Computed values

According to HSEsol, SrCa₆ (R3̄, no. 148) has a unit cell volume (hexagonal axes) of 939.2 Å³ and a number of formula units Z of 3.